DFT results

Q: What does r2SCAN give for WNi6Ga in P4/mmm?
A: The nearest neighbours (Ni–Ni) is 2.51 Å, the nearest neighbours (W–Ni) is 2.51 Å and the nearest neighbours (Ni–Ga) is 2.52 Å.

Task: estimate the r2SCAN+U result for CuNi$_{2}$(PO$_{4}$)$_{2}$ in P-1, #2.
Answer: nearest neighbours (P–O) 1.51 Å, nearest neighbours (Cu–O) 1.91 Å and nearest neighbours (Ni–O) 2.00 Å

Task: estimate the r2SCAN+rVV10 result for Cu$_{2}$ZrS$_{3}$ in P2$_{1}$/m, #11.
Answer: nearest neighbours (Cu–S) 2.32 Å and nearest neighbours (Zr–S) 2.39 Å

Task: estimate the r2SCAN result for YbNb$_{2}$O$_{6}$ in C2/m, #12.
Answer: nearest neighbours (Nb–O) 1.84 Å and nearest neighbours (Yb–O) 2.30 Å